HSE06 gives a palladium-for-silicon substitution in a-SiN<sub>1.333</sub> (mean over sites) (remark: this method failed its lab check in oxides; a learned potential made the glass; only 3 of 6 sites gave a value) an effective Hubbard correlation energy U of the defect in the -1 charge state of 1.24 eV.
HSE06 gives a selenium-for-oxygen substitution in a-SiO<sub>2</sub> (mean over sites) (remark: this method failed its lab check; a learned potential made the glass; HSE06 spreads holes too much in silica) an effective Hubbard correlation energy U of the defect in the +1 charge state of 1.45 eV and an effective Hubbard correlation energy U of the defect in the 0 charge state of 5.44 eV.
HSE06 predicts that a molybdenum-for-hafnium substitution in a-Hf<sub>2</sub>Si<sub>2</sub>N<sub>2</sub>O<sub>5</sub> (mean over sites) (remark: this method failed its lab check in oxides; a learned potential made the glass) has an effective Hubbard correlation energy U of the defect in the +1 charge state of 0.80 eV and an effective Hubbard correlation energy U of the defect in the 0 charge state of 1.02 eV.
HSE06 predicts that a hydrogen-for-oxygen substitution in a-ZrSiO<sub>4</sub> (mean over sites) (remark: this method failed its lab check; a learned potential made the glass; only 1 of 6 sites gave a value) has an effective Hubbard correlation energy U of the defect in the 0 charge state of -0.77 eV.
HSE06 gives Sn on Si's site in amorphous La2Si2O7 (mean over sites) (remark: this method failed its lab check; a learned potential made the glass) an effective Hubbard correlation energy U of the defect in the -1 charge state of -0.91 eV.
HSE06 predicts that chlorine at an interstitial site in a-Al<sub>2</sub>MgO<sub>4</sub> (mean over sites) (remark: this method failed its lab check; a learned potential made the glass) has an effective Hubbard correlation energy U of the defect in the 0 charge state of -0.41 eV.
HSE06 predicts that a lead-for-hafnium substitution in a-HfSiO<sub>4</sub> (mean over sites) (remark: this method failed its lab check; a learned potential made the glass) has an effective Hubbard correlation energy U of the defect in the -1 charge state of -0.55 eV.
HSE06 gives nitrogen at an interstitial site in a-Ga<sub>2</sub>O<sub>3</sub> (mean over sites) (remark: this method failed its lab check; a learned potential made the glass) an effective Hubbard correlation energy U of the defect in the 0 charge state of 0.54 eV, an effective Hubbard correlation energy U of the defect in the -1 charge state of 0.39 eV and an effective Hubbard correlation energy U of the defect in the -2 charge state of -0.56 eV.
HSE06 gives aluminum at an interstitial site in a-HfO<sub>2</sub> (mean over sites) (remark: this method failed its lab check; a learned potential made the glass) an effective Hubbard correlation energy U of the defect in the +2 charge state of -0.50 eV.